Computed values

Crystal  Space group  Method  Remark  Result
O5 Ta2  Cmmm, no. 65  DFT (LDA)  -  unit cell volume 190.4 Å³; number of atoms in the cell 14
Ge4 Nb3 Ti2 Zr1  Amm2, no. 38  DFT-r2SCAN  -  unit cell volume (20 atoms) 337.3 Å³; volume per atom 16.86 Å³
cubic SrTiO3  Pm-3m  TM  -  unit cell volume 60.37 Å³; number of atoms in the cell 5
La1 N1 O2 Ti1  Pmma, no. 51  MACE-MPA-0+D3(BJ) (machine-learned potential)  -  unit cell volume 122.1 Å³; number of atoms in the cell 10
Ca1 Nb1 O6 V1 Y1  Pc, no. 7  r²SCAN+U  -  cell volume (20 atoms) 238.6 Å³
Co2 Fe2 O11 Sr4  R-3m, no. 166  DFT-r2SCAN  -  unit cell volume (hexagonal axes, Z = 3) 739.9 Å³; volume per atom 12.98 Å³
TlAsF4  C2  DFT-r2SCAN  -  unit cell volume 224.5 Å³; number of atoms in the cell 12
HfAg5  P4/mmm  DFT-HSE06  -  unit cell volume 110.4 Å³; number of atoms in the cell 6
4H-Ge  -  GFN1-xTB (tight binding)  -  conventional cell volume 194.9 Å³; number of atoms in the cell 8; volume per atom 24.36 Å³
Heusler HfPd2In  -  PET-OMAD-S (machine-learned potential)  -  unit cell volume 275.3 Å³; number of formula units Z 4; volume per atom 17.21 Å³
Fe1 Ru3  C2/m, no. 12  DFT-PBEsol  not the ground state  unit cell volume (8 atoms) 101.9 Å³
Mg2 O4 Sn1  Pbam, no. 55  DFT-r2SCAN  -  cell volume (Z = 2) 155.3 Å³
AlB3As4  R3m  PET-MAD-S 1.6 (machine-learned potential)  -  unit cell volume (hexagonal axes) 379.2 Å³; number of atoms in the cell 24
S1 Se5 Zn6  Cm, no. 8  PET-OMat-S (machine-learned potential)  -  unit-cell volume (Z = 2) 552.5 Å³; volume per atom 23.02 Å³
B2 LiAu  -  DFT-r2SCAN  -  volume of the conventional unit cell 29.60 Å³; number of atoms in the cell 2; volume per atom 14.80 Å³
Ca1 F6 Pb1  R-3, no. 148  TPSS  -  unit cell volume (hexagonal axes) 310.5 Å³; number of formula units Z 3
O6 P2 V1  C2/c, no. 15  r²SCAN+U  -  volume of the conventional unit cell 420.8 Å³; number of formula units Z 4
Re1 S6 Sb1 Ta2  C2/m, no. 12  optB86b-vdW  -  unit cell volume 801.6 Å³; number of atoms in the cell 40; volume per atom 20.04 Å³
1:2 ordered perovskite Ba3MgTa2O9  -  DFT-PBEsol  -  unit cell volume 202.4 Å³; number of atoms in the cell 15
Ag2 Nb1 O6 Ta1  C2, no. 5  DFT-PBE  -  unit-cell volume (20 atoms) 331.0 Å³
Ca1 N2 Ti1  P3m1, no. 156  PET-OMat-S (machine-learned potential)  -  unit cell volume 51.68 Å³; number of atoms in the cell 4; volume per atom 12.92 Å³
Ag3 K1 S2 Se2 Zr1  Cmm2, no. 35  MACE-MPA-0+D3(BJ) (machine-learned potential)  -  volume of the conventional unit cell 479.3 Å³; number of atoms in the cell 18
ordered Hf0.5Zr1.5Pt  P4mm, no. 99  DFT-PBEsol  -  unit cell volume (6 atoms) 115.4 Å³
Cr1 S2 Se4 Ti2  P3m1, no. 156  rev-vdW-DF2  -  volume of the conventional unit cell (Z = 1) 179.9 Å³; volume per atom 19.98 Å³